{"compound": "B14As3P11", "space_group": "P3m1", "method": "HSE06 with spin-orbit coupling", "HSE06 direct–fundamental gap difference including SOC [eV]": 1.70, "HSE06 energy gap without minus with spin-orbit interaction [eV]": 0.07}